According to r²SCAN+rVV10, boron subarsenide (B6As) has a theoretical density of 3.61 g/cm3, an energy relative to competing phases of -178 meV per atom and a cohesive energy per atom of 6.05 eV/atom. In experiments on it, the density is 3.59 g/cm³ (boron carbide type, rhombohedral, 300 K, pycnometric).
According to DFT (r2SCAN), Li2Ga3VO8 (#1) has an average Bader volume per Li atom of 3.3 Å3, an average Bader volume per Ga atom of 9.1 Å3, an average Bader volume per V atom of 7.5 Å3 and an average Bader volume per O atom of 17.4 Å3.
At the DFT (r2SCAN) level, ZrNiAs (Pnma) shows an EFG tensor eigenvalue Vzz for Zr of 2.82 ×10²¹ V/m², an asymmetry parameter η of the Zr EFG tensor of 0.55, an absolute value of the nuclear quadrupole coupling constant of zirconium of 12.0 MHz, a highest ν_NQR(Zr) of 3.41 MHz, an EFG tensor eigenvalue Vzz for Ni of 1.72 ×10²¹ V/m² and an asymmetry parameter η of the Ni EFG tensor of 0.27.
According to DFT (r2SCAN), Pt5GaSn (P4/mmm) has a Pt-5d N(EF) per eV per Pt atom of 0.47, a Ga-4s N(EF) per eV per Ga atom of 0.019, a Ga-4p N(EF) per eV per Ga atom of 0.26, a Sn-5s N(EF) per eV per Sn atom of 0.12 and a Sn-5p N(EF) per eV per Sn atom of 0.14.
At the DFT (r2SCAN) level, Mg4Sn5 (#139) shows an unscreened plasma energy of the conduction electrons of 7.05 eV, an unscreened plasma energy (minimum over polarisation directions) of 6.69 eV, a ħω of the lowest plasmon of 12.81 eV, a localised surface plasmon Q factor (−ε1/ε2) for 633 nm light of 1.9, an opaque-surface solar absorptance α_sol of 14 % and a luminous transmittance of a 10 nm thick film of 16 %.
At the DFT (r2SCAN) level, Co4Zn9 (I-43m) shows a heat of formation of 0.0 eV/atom.
At the DFT (r2SCAN) level, Fe4CoAl5 (#83) shows a volume of 12 Å3/atom.
According to r²SCAN+rVV10, MnZrTe3 (#11) (600 K) has a cubic anharmonic force as a percentage of the harmonic force at classical thermal displacements of 25, a percentage of the inverse lifetime of heat-carrying phonons due to four-phonon collisions of 12 and a coherence contribution to lattice thermal conductivity in percent of 21.
According to G0W0 with spin-orbit coupling, CdAl4As4S (#160) has a calculated electronic band gap of 2.5 eV.
At the DFT (r2SCAN) level, the (001) surface of KMn4As3 (P4/mmm) (remark: may be polar) shows a surface formation energy of 0.7 J m-2.
According to DFT (r2SCAN), N on C's site next to O on C's site in 4H-SiC (P63mc) has a metastable (+1/0) charge transition level above the VBM of 2.48 eV and a metastable (0/−1) charge transition level above the VBM of 2.42 eV.
According to HSE06 + spin-orbit coupling, conduction-band electrons in TiNb3O6 (#148) has a thermopower S with 1e+18 carriers/cm³ at 900 K of -662 μV K⁻¹, a thermopower S with 1e+19 carriers/cm³ at 900 K of -571 μV K⁻¹, a thermopower S with 1e+20 carriers/cm³ at 900 K of -374 μV K⁻¹ and a thermopower S with 1e+21 carriers/cm³ at 900 K of -170 μV K⁻¹.
According to optB86b-vdW, Cu3Te (#221) has an average DOS within approximately ±0.2 eV of the Fermi level of 0.218 states/eV per atom and an average electron speed at the Fermi level of 9.479 10⁵ m/s.
At the DFT-PBEsol level, ordered AgCdI1.5Cl1.5 (#8) shows a me* of 0.26 m_e.
At the derived from Berry phases for the Born charges (r²SCAN+U) level, beta-Mn2V2O7 (#12) shows a maximum principal value of the vanadium Born effective charge tensor of 6.59 e.
At the DFT (r2SCAN) level, Cd2SeTe(110) contacted by Ta2Ni shows an interfacial energy of 1.06 J m-2.
According to hybrid DFT (HSE06), a Te-for-Bi substitution in anti-K2NiF4-type Ca4Bi2O has a (+1/0) charge transition level above the VBM of 1.43 eV and a (+1/0) charge transition level below the CBM of 0.00 eV.
At the DD-RSH-CAM level, the At self-interstitial in GeAt4O12 (#2) shows a (+5/+4) charge transition level above the VBM of 1.02 eV and a (+5/+4) charge transition level below the CBM of 3.08 eV.
At the DFT (r2SCAN) level, HfNb3Sn2C2 (P3m1) shows an electron occupation of the 5d subshell per hafnium atom of 3.0, a centroid of the occupied Hf 5d PDOS (EF = 0) of -3.42 eV, an electron occupation of the 4d subshell per niobium atom of 4.2, a centroid of the occupied Nb 4d PDOS (EF = 0) of -3.21 eV, an electron occupation of the 5s subshell per tin atom of 1.4 and a centroid of the occupied Sn 5s PDOS (EF = 0) of -8.00 eV.
According to hybrid DFT (HSE06), Mn2O3 (#61) has a heat of formation of -1.9 eV/atom. Measurements on Mn2O3 (Pbca) find a formation enthalpy of -958 kJ/mol (orthorhombic).
At the hybrid DFT (HSE06) level, Na3VF6 (#206) (remark: the magnetic order is undecided) shows a net magnetic moment μ of 0.2 μ_B/atom.
At the derived from the RPA on the spins' coupling (on r²SCAN+U's orbitals) level, Fe2P2O7 (#14) (remark: too small to rank the orders) shows an EFM − E_AFM for the lowest antiparallel configuration (RPA) of 2 meV per magnetic atom.
At the r²SCAN+U level, Ni5ZrO4(BO3)2 (Pmc21) shows a heat of formation of -2.0 eV/atom.
At the vdW-DF2 level, NbMo3SSe7 (Pm) shows an average DOS within approximately ±0.4 eV of the Fermi level of 0.420 states/eV per atom.